When CdNbPd2 (P4/mmm, tetragonal) is calculated with r2SCAN, the cell volume V (4 atoms) is 65.94 Å³.